crystal & space group & case & functional & remark & result \\
\hline
B₆O₇N₅H₁₁ & P2₁ & gap: HSE06, wavelength: 589, thickness: 500 & r2SCAN meta-GGA & - & computed Kane energy of the transition across the least direct gap 0.00 eV \\
CsLiCdO₂ & C2/m & - & r2SCAN meta-GGA & - & energy above hull 1 meV/atom; cohesive energy 3.27 eV/atom; density 5.41 g/cm³ \\
Mg2HfGa & P4/mmm & - & LDA (VWN) & - & density of states within about 0.2 eV of the Fermi level 0.432 states/eV per atom; mean Fermi velocity 5.137 10⁵ m/s \\
Tl₂SrO₂ & R3̄m & - & r2SCAN+rVV10 & - & volume 20.5 Å³/atom \\
InPaGe₂O₈ & I4̄m2 & - & r2SCAN shifted to the HSE06 gap & - & refractive index at long wavelengths 1.97; electronic permittivity 3.88; refractive index at 589 nm 2.01; birefringence at long wavelengths 0.063; birefringence at 589 nm 0.066; Abbe number 30 \\
TlAsClF3 & P-1 & - & HSE06 hybrid DFT & - & computed least direct gap 5.09 eV; computed band gap with spin-orbit coupling 4.75 eV; computed least direct gap with spin-orbit coupling 4.97 eV \\
BaSrSnGeN₄ & I4̄ & - & MACE-MPA-0 (machine-learned potential) & - & formation energy -0.42 eV/atom \\
HZO & P2₁ & S substitutional on O (S_O), 2a site (0.43, 0.14, 0.37), most favorable growth conditions for the defect & r2SCAN with HSE06 band edges & further charges may be stable & formation energy with Fermi level at valence band top (charge +4) -4.07 eV; formation energy with Fermi level at valence band top (charge +3) -2.10 eV; formation energy with Fermi level at valence band top (charge +2) -1.42 eV; formation energy with Fermi level at valence band top (charge +1) 0.73 eV; formation energy with Fermi level at valence band top (charge 0) 2.25 eV \\
Sr2Ca3Sb4 & P21/c & (010) surface, ending in Sr over Ca, from the bulk band edges & HSE06 hybrid DFT & - & surface electron affinity 2.35 eV \\
PbReO₄Cl & Pmn2₁ & - & r2SCAN meta-GGA & - & largest longitudinal e 1.61 C/m²; largest longitudinal d 60.4 pC/N; largest shear d 49.9 pC/N; size of hydrostatic d 61.0 pC/N; largest longitudinal g 283 mV m/N; largest thickness coupling k2 45.5 % \\
PbHfN2 & P4/nmm & - & DFT (PBEsol) & - & formation energy -0.84 eV/atom \\
NiFeCrO₄ & Imma & - & r2SCAN meta-GGA & - & volume 10.1 Å³/atom \\
Pd14AuAl & Amm2 & - & r2SCAN meta-GGA & - & electrons per atom (filled shells, Pd 4d) 9.3; band centre from the Fermi level (filled shells, Pd 4d) -2.52 eV; electrons per atom (filled shells, Au 5d) 9.7; band centre from the Fermi level (filled shells, Au 5d) -4.50 eV; electrons per atom (filled shells, Al 3p) 2.0; band centre from the Fermi level (filled shells, Al 3p) -4.04 eV \\
Ti3BiTe & P4/nmm & - & r2SCAN meta-GGA & - & net magnetic moment 0.00 μB/atom \\
LiLa₄CuO₈ & Cmmm & - & r2SCAN+SOC & The undoped crystal's own electrons and holes change the coefficient by 10 μV/K or more up to 10¹⁹ per cm³ at 900 K, and the second set's often at heavier doping and lower temperature too. Those values hang on the gap, and on giving electrons and holes the same relaxation time. r2SCAN usually makes a gap too narrow. HSE06 gives these bands a gap of 2.64 eV & undoped Seebeck coefficient (600 K) 43 μV/K; undoped Seebeck coefficient (900 K) -72 μV/K \\
YTi2O5 & Pmn21 & - & r2SCAN+U & - & density 4.30 g/cm³; energy above competing phases 71 meV/atom \\